DFT results

We ran DFT-r2SCAN on Ba<sub>2</sub>NbO<sub>6</sub>Sb in R3 and found that its crystallographic density D<sub>x</sub> is 5.92 g/cm³, its decomposition energy (negative if stable) is 104 meV/atom and its cohesive energy per atom is 5.69 eV per atom.
We ran r²SCAN+rVV10 on rubidium dibromoiodate (RbIBr<sub>2</sub>) in P2<sub>1</sub>/m and found that its crystallographic density D<sub>x</sub> is 4.09 g/cm³, its decomposition energy (negative if stable) is 35 meV/atom and its cohesive energy per atom is 2.37 eV per atom. Experiment gives RbIBr2 (orthorhombic, Pnma) a density of 3.84 g/cm³.
We ran DFT-r2SCAN on RbInSn in P4/nmm and found that its crystallographic density D<sub>x</sub> is 4.89 g/cm³, its decomposition energy (negative if stable) is 14 meV/atom, its cohesive energy per atom is 2.45 eV per atom and its density of states at the Fermi energy is 0.24 per eV per atom.
We ran DFT-r2SCAN on C<sub>2</sub>CoP<sub>2</sub>W<sub>4</sub> in P-4m2 and found that its crystallographic density D<sub>x</sub> is 13.41 g/cm³, its decomposition energy (negative if stable) is 195 meV/atom, its cohesive energy per atom is 6.61 eV per atom and its density of states at the Fermi energy is 0.25 per eV per atom.